Simulation summary

compound & space group & method & optical dielectric constant (real part, 633 nm) & imaginary permittivity ε″ at 633 nm \\
\hline
La2NiPd4Ga3 & P-4m2 & r2SCAN & -9.1 & 14 \\
CaY$_{2}$Ag$_{3}$In$_{3}$ & Amm2, No. 38 & r2SCAN & -4.5 & 19 \\
Ca$_{12}$PdZn$_{6}$ & Im-3, No. 204 & r2SCAN & -10 & 7.8 \\
CaRuAl$_{11}$ & C2/m, No. 12 & r2SCAN & -14 & 32 \\
Zr$_{3}$Pd$_{3}$ZnIn$_{2}$ & Amm2, No. 38 & r2SCAN & 3.8 & 26 \\
Y$_{3}$Au$_{4}$Ga$_{4}$ & Immm, No. 71 & r2SCAN & -5.2 & 13 \\
Y$_{5}$Ir$_{2}$Zn & I4/mcm, No. 140 & r2SCAN & -5.2 & 18 \\
Ca5AgAl2 & I4/mcm & r2SCAN & -11 & 11 \\
Ti$_{2}$NiPdCu$_{2}$In$_{2}$ & P-4m2, No. 115 & r2SCAN & 5.4 & 13 \\
RhIrGaAl & F-43m, No. 216 & r2SCAN & 3.3 & 14 \\
Li$_{2}$Ca$_{3}$Al & P-3m1, No. 164 & r2SCAN & -3.5 & 6.5 \\
Mg2Ag2Au & C2/m & r2SCAN & -13 & 11 \\
La2Ni3RuSn4 & P-4m2 & r2SCAN & -2.8 & 17 \\
Pd$_{4}$CuBi & C2/m, No. 12 & r2SCAN & -7.1 & 18 \\
TaAu3Zn2 & P4/mmm & r2SCAN & -7.6 & 9.7 \\
SrMg3Zn2 & P6/mmm & r2SCAN & -17 & 11 \\
MnPt$_{5}$Ge & P4/mmm, No. 123 & r2SCAN & -1.3 & 33 \\
Y3Mg3PtCuGa & P-6 & r2SCAN & -4.3 & 20 \\
Ca$_{2}$Ag$_{3}$InSn$_{4}$ & P-4m2, No. 115 & r2SCAN & 4.2 & 20 \\
TcRu & P-6m2, No. 187 & r2SCAN & 11 & 49 \\
TaNbGaC & P6$_{3}$mc, No. 186 & r2SCAN & 7.5 & 16 \\
SrPt$_{4}$ZnSb & R-3, No. 148 & r2SCAN & 0.99 & 27 \\
CaMg$_{2}$Zn$_{6}$ & Immm, No. 71 & r2SCAN & -19 & 23 \\
Sr$_{3}$Pd$_{2}$Al$_{9}$ & Immm, No. 71 & r2SCAN & -2.9 & 20 \\